Simulation summary

At the rev-vdW-DF2 level, SnMgO2 (P4/nmm) shows a volume of the unit cell (Z = 2) of 110.2 Å³.
At the PET-OMAD-S+D3(BJ) (machine-learned potential) level, TiSeS4 (P2/m) (remark: doubtful: it relaxed to a cell whose proportions differ from the given one's by over 8%) shows a volume of the unit cell of 109.4 Å³ and a number of atoms in the cell of 6.
At the DFT-PBEsol level, Ag4CuIn3 (P3m1) shows a volume of the unit cell of 146.5 Å³ and a number of atoms in the cell of 8.
According to PET-OMAD-S (machine-learned potential), GaAl4As5 (I-4m2) has a volume of the unit cell of 457.4 Å³, a number of atoms in the cell of 20 and a volume per atom of 22.87 Å³.
According to HSEsol, TaRh (Pmma) has a volume of the unit cell (12 atoms) of 182.5 Å³.
According to DFT-r2SCAN, TaCrGe (P-62m) has a volume of the unit cell of 137.0 Å³ and a number of atoms in the cell of 9.
At the DFT-r2SCAN level, Lu3Os (Pnma) shows a volume of the unit cell (Z = 4) of 389.4 Å³ and a volume per atom of 24.34 Å³.
At the DFT-r2SCAN level, Ni2MnTe3 (P63/mmc) shows a volume of the unit cell of 248.2 Å³ and a number of formula units Z of 2.
According to DFT-r2SCAN, Ca3SeO6 (R-3) has a volume of the unit cell (hexagonal axes, Z = 3) of 365.1 Å³ and a volume per atom of 12.17 Å³.
According to DFT-r2SCAN, RhPt2In4 (C2/m) has a volume of the unit cell of 291.2 Å³, a number of formula units Z of 2 and a volume per atom of 20.80 Å³.
At the DFT-r2SCAN level, W3Re7 (P3m1) shows a volume of the unit cell of 151.9 Å³ and a number of atoms in the cell of 10.
At the r2SCAN+rVV10 level, CdAl2SiN4 (Pmn21) shows a volume of the unit cell (Z = 2) of 177.1 Å³.
According to DFT-PBEsol, ScHf4AlN2 (P-6m2) has a volume of the unit cell of 131.0 Å³ and a number of atoms in the cell of 8.
According to DFT-PBE, yttrium chloride (C2/m) has a volume of the unit cell of 577.3 Å³ and a number of atoms in the cell of 16.
According to PBE0, YTlPbI6 (P312) has a volume of the unit cell (Z = 1) of 428.5 Å³.
At the PET-OMat-S (machine-learned potential) level, GeC (P3m1) shows a volume of the unit cell of 341.5 Å³, a number of formula units Z of 14 and a volume per atom of 12.20 Å³.